Computed values

r2SCAN+U run on rhombohedral Fe3Ti(PO4)6 (R3) finished: logarithmic volume derivative of the magnetic moment = 0.04, bulk modulus B = 28.9 GPa
r2SCAN+rVV10 with HSE06 band edges run on tetragonal InGaSb2 (100) [zincblende (110)]/rock-salt potassium iodide (100) heterojunction finished: band offset VBM(InGaSb2) − VBM(KI) = 2.11 eV, band offset CBM(InGaSb2) − CBM(KI) = -2.49 eV
r2SCAN+rVV10 run on tetragonal BaCuBiAs (P4/nmm) finished: magnitude of the Cu quadrupole coupling constant = 1.12 MHz, highest-frequency Cu NQR line = 0.562 MHz, electric field gradient (EFG) Vzz at bismuth nuclei = -84.4 ×10²¹ V/m², electric field gradient asymmetry η at the bismuth nucleus = 0.00, magnitude of the Bi quadrupole coupling constant = 862 MHz, highest-frequency Bi NQR line = 144 MHz
vdW-DF2 run on triclinic Al3GaO4 (P1) (remark: doubtful) finished: hole eff. mass (directional harmonic avg.) = 0.710 m0
HSE06 run on monoclinic K3PrBi2Se6 (C2/m) (remark: 4f levels left out) finished: calculated VBM–CBM gap = 2.6 eV
r2SCAN+SOC run on triclinic C17H12BrNO (P-1) finished: spin splitting of the valence band = 0.00 meV, linear-in-k valence-band spin-splitting parameter = 0.00 eV Å, spin splitting of the conduction band = 0.00 meV, linear spin-splitting coefficient of the conduction band = 0.00 eV Å
r2SCAN+D3(BJ)-ATM run on monoclinic Mg5NbO6 (C2/m) finished: formation energy per atom = -2.5 eV atom⁻¹
r2SCAN with HSE06 band edges run on TaIr/β-Ga2O3 (010) interface (remark: this method failed its lab check) finished: n-type barrier height = 0.35 eV, p-type barrier height = 3.83 eV
r2SCAN run on tetragonal Ag2InSn (P4/mmm) finished: plasma frequency ωp = 8.44 eV, root-mean-square Fermi velocity = 13.4 ×10⁵ m/s, resistivity–mean free path product (ρλ) = 9.53 ×10⁻¹⁶ Ω m², plasma frequency along the direction where it is lowest = 7.89 eV, maximum Drude plasma frequency = 8.70 eV, figure of merit ρλ along the optimal transport axis = 8.94 ×10⁻¹⁶ Ω m²
HSE06 run on marcasite-type ruthenium dinitride finished: formation energy per atom = 0.3 eV atom⁻¹
r2SCAN run on monoclinic Pd4AuB (C2/c) finished: electric field gradient (EFG) Vzz at boron nuclei = 0.22 ×10²¹ V/m², electric field gradient asymmetry η at the boron nucleus = 0.85, magnitude of the B quadrupole coupling constant = 0.220 MHz, highest-frequency B NQR line = 0.123 MHz
r2SCAN+rVV10 run on W2AgTe4 (P3m1) finished: DOS within ~0.2 eV of EF = 0.199 states/eV per atom
PBEsol run on Ta2CrFe (P4/mmm) finished: bulk elastic modulus = 244 GPa
r2SCAN+rVV10 run on CrW3S8 (P-6m2) (remark: may be too low, without LO-TO splitting) finished: phonon cut-off frequency ν_max = 444 1/cm
r2SCAN+U run on tetragonal BaMg30FeO32 (P4/mmm) finished: saturation magnetic polarisation Js = 0.074 T
r2SCAN+rVV10 run on RbPbPaS4 (Imma) finished: electric field gradient (EFG) Vzz at rubidium nuclei = -2.50 ×10²¹ V/m², electric field gradient asymmetry η at the rubidium nucleus = 0.73, magnitude of the Rb quadrupole coupling constant = 8.06 MHz, highest-frequency Rb NQR line = 4.37 MHz, electric field gradient (EFG) Vzz at lead nuclei = 13.1 ×10²¹ V/m², electric field gradient asymmetry η at the lead nucleus = 0.38
revPBE+D3 run on scheelite-type calcium molybdenum oxide (I41/a) (remark: the highest polar mode's) finished: νTO(Γ) = 781 1/cm
HSE06 run on orthorhombic Ba2Ta2O7 (Imma), using the Ba2Bi2O7 cell parameters finished: lowest optical phonon frequency at Γ (imaginary shown as negative) = -244.2 1/cm
r2SCAN run on orthorhombic BaGaO(BO3) (Pccn) finished: hole effective mass along [001] = 5.8 m0, hole effective mass along the a axis = 9.3 m0
r2SCAN run on (111)-oriented fcc nickel surface, Ni-terminated, with Ni beneath finished: work function Φ = 4.9 eV; vs experimental value: work function = 5.3 eV ((111) face)
r2SCAN+rVV10 run on tetragonal NaHgAsS4 (I-4) finished: volume per atom = 23 A^3/atom
r2SCAN run on Be4O3(SeO4) (P1) finished: volume per atom = 10 A^3/atom
r2SCAN+rVV10 run on triclinic prilocaine (P-1), electron self-trapping finished: energy gain upon self-trapping = 0.85 eV, level depth from the CBM (E_CBM − E) = 3.07 eV, structural distortion energy ΔE_dist = 2.22 eV, hopping barrier = 0.58 eV
r2SCAN run on tetragonal FeRhPt6 (P4/mmm) finished: on-site magnetic moment m_Fe = 3.53 Bohr magnetons, on-site magnetic moment m_Rh = 0.91 Bohr magnetons
r2SCAN run on beta-dimagnesium diphosphate (C2/m) finished: energy above the ground-state hull = 0.0 meV per atom, cohesive energy (E_coh) = 5.50 eV atom⁻¹, D_calc = 3.15 g cm⁻³; vs experimental value: Mg2P2O7 (monoclinic, P21/c): density = 3.058 g/cm³
r2SCAN run on orthorhombic Ho2Cu2O5 (Pna21) finished: stiffness matrix element C11 = 230 GPa, stiffness matrix element C12 = 79.7 GPa, stiffness matrix element C13 = 115 GPa, stiffness matrix element C22 = 206 GPa, stiffness matrix element C23 = 89.8 GPa, stiffness matrix element C33 = 227 GPa
PBEsol run on monoclinic IrNiFe2Ag3 (Cm) finished: formation energy per atom = 0.3 eV atom⁻¹
r2SCAN+rVV10 run on trigonal SrHgPaCl6 (P-31c) finished: depth of the opposite-spin VBM below the overall VBM = 0.81 eV, energy separation between the spin-up and spin-down conduction band minima = 0.40 eV
r2SCAN run on monoclinic trizinc diarsenate (C2/c) finished: ratio of bulk to shear moduli (K/G) = 1.38, longitudinal speed of sound = 3.22 km s⁻¹, shear wave velocity = 1.95 km s⁻¹, Debye-averaged speed of sound = 2.16 km s⁻¹, Debye temperature = 271 K, κ_min = 0.70 W/(m K)
r2SCAN+U run on trigonal Mn2PtO6 (P-31m) finished: D_calc = 7.74 g cm⁻³, signed distance to the hull of all other phases (positive above) = 26 meV per atom
r2SCAN+rVV10 run on monoclinic Cs3SmU2S6 (C2/m) finished: energy above the ground-state hull = 0.0 meV per atom, D_calc = 5.58 g cm⁻³, total moment (4f moments not included) = 6 μB per formula unit, ΔEf with SOC = -1.874 eV atom⁻¹
PBEsol+D3(BJ) run on monoclinic MgPb2I6 (C2/m) finished: hole eff. mass (directional harmonic avg.) = 0.717 m0